Simulation summary

r2SCAN meta-GGA predicts that PdTeSe in Pmn2_1 has a conventional cell volume (Z = 2) of 139.9 Å³. DFT-LDA gives rhombohedral antimony triselenide a volume of the unit cell (hexagonal axes, 15 atoms) of 382.7 Å³. PET-MAD-S 1.6 (machine-learned potential) predicts that ordered Mg0.25Cd0.75Se in P-43m has a cell volume (8 atoms) of 225.1 Å³. r2SCAN+rVV10 gives Tl2ReO2F4 in C2/m a unit cell volume (Z = 2) of 285.7 Å³.